{"formula": "Ni2CN", "sg": "P4/mmm", "xc": "vdW-DF-C09", "cell volume V [Å³]": 33.15, "number of formula units Z": 1}
{"formula": "WMoRh2", "sg": "P4/mmm", "xc": "DFT-r2SCAN", "cell volume V [Å³]": 58.24, "number of atoms in the cell": 4}